{"formula": "Ag7In3", "sg": "C2/m", "xc": "GAM", "cell volume [Å³]": 407.7, "number of atoms in the cell": 20}
{"formula": "CaMg2Co6Ni3", "sg": "R-3m", "xc": "DFT (PBE)", "unit cell volume (hexagonal axes) [Å³]": 486.0, "number of atoms in the cell": 36}
{"formula": "2H-LiNbS2", "xc": "DFT (r2SCAN)", "volume of the conventional unit cell (8 atoms) [Å³]": 126.8}
{"formula": "BaV3O8", "sg": "C2/m", "xc": "DFT (PBEsol)", "volume of the conventional unit cell (Z = 2) [Å³]": 359.5, "volume per atom [Å³]": 14.98}
{"formula": "K2Mg2SbAs", "sg": "Imma", "xc": "DFT (r2SCAN)", "volume of the unit cell (24 atoms) [Å³]": 708.2}
{"formula": "SiO2", "sg": "Ama2", "xc": "DFT (r2SCAN)", "volume of the unit cell [Å³]": 365.8, "number of formula units Z": 8}
{"formula": "Ni8IrAl8Si2", "sg": "R-3m", "xc": "DFT (r2SCAN)", "unit-cell volume (hexagonal axes, Z = 3) [Å³]": 696.5, "volume per atom [Å³]": 12.22}
{"formula": "CaMg9Al3", "sg": "C2/m", "xc": "DFT (r2SCAN)", "unit cell volume (Z = 2) [Å³]": 572.3}
{"formula": "CGeSi4", "sg": "Imm2", "xc": "DFT (r2SCAN)", "unit cell volume [Å³]": 201.2, "number of atoms in the cell": 12, "volume per atom [Å³]": 16.76}
{"formula": "Sb3AsS6", "sg": "Pmc21", "xc": "r²SCAN+rVV10", "volume of the unit cell [Å³]": 480.2, "number of formula units Z": 2}
{"formula": "CsBe2BO3F2", "sg": "R32", "xc": "MACE-MPA-0 (machine-learned potential)", "conventional cell volume (hexagonal axes, Z = 3) [Å³]": 392.7}
{"formula": "Sn3PtS8", "sg": "P-3m1", "xc": "vdW-DF2", "cell volume V (12 atoms) [Å³]": 292.6}